Simulation summary

At the GGA-PBEsol level, PdNi (R-3m) shows a magnetic moment of 1.06 μB/formula unit.
According to r²SCAN, SrPd₂GaAl (I4mm) has a magnetic moment of 0.00 μB/formula unit.
According to r²SCAN, NaAu₃Si (R-3m) has a magnetic moment of 0.00 μB/formula unit.
According to optB88-vdW, FeNb2TeS5 (Cm) (remark: another spin order may be lower) has a magnetic moment of 2.17 μB/formula unit.
According to r2SCAN+rVV10, TiOF₂ (P4mm) has a magnetic moment of 0.00 μB/formula unit.
At the GGA-PBEsol level, ZnMnO₃ (I4/mcm) shows a magnetic moment of 0.00 μB/formula unit.
According to r²SCAN, Li₂GaAlO₄ (R-3m) has a magnetic moment of 0.00 μB/formula unit.
According to r2SCAN+U, LiFe3Pt2O9 (P63/mcm) has a magnetic moment of 5.00 μB/formula unit.
According to GGA-PBE, HfFe₆Ge₆ (P6/mmm) has a magnetic moment of 0.00 μB/formula unit.
According to r²SCAN, Be₄SiN₄ (Pmm2) has a magnetic moment of 0.00 μB/formula unit.
At the r²SCAN level, B15C24N13 (P-6) shows a magnetic moment of 0.00 μB/formula unit.
According to GGA-PBE, PbO2 (P-62c) has a magnetic moment of 0.00 μB/formula unit.
At the r²SCAN level, TiVAl₆ (P4/mmm) shows a magnetic moment of 2.21 μB/formula unit.
At the r2SCANh level, Bi₈Cd₁₆TaSb₇O₄₈ (R3) shows a magnetic moment of 0.00 μB/formula unit.
According to GGA-PBE, LiLaTe₂ (P3m1) has a magnetic moment of 0.00 μB/formula unit.
According to r2SCAN+rVV10, CsSc₉Te₁₂ (Cm) (remark: the magnetic order is undecided) has a magnetic moment of 1.18 μB/formula unit.
According to r²SCAN, NdNiAl (P-62m) (remark: 4f moments left out) has a magnetic moment of 0.00 μB/formula unit.
According to PBE+U, Cs2VFeF8 (P2/c) (remark: another spin order may be lower) has a magnetic moment of 3.0 μB/formula unit.
At the r2SCAN+rVV10 level, Ti₂AsF (I4/mmm) shows a magnetic moment of 0.00 μB/formula unit.
According to r²SCAN, RhSbTe (P2₁3) has a magnetic moment of 0.00 μB/formula unit.
According to r²SCAN, BeAl₃B₆O₁₃(OH)₃ (R3m) has a magnetic moment of 0.00 μB/formula unit.
At the PBEsol+SOC level, VReFe₄ (F-43m) (remark: another spin order may be lower) shows a magnetic moment of 5.65 μB/formula unit.
According to r²SCAN, Pa₂CrSi₂ (Cmcm) has a magnetic moment of 0.00 μB/formula unit.
According to HSE, MnF₃ (Pm-3m) has a magnetic moment of 4.0 μB/formula unit.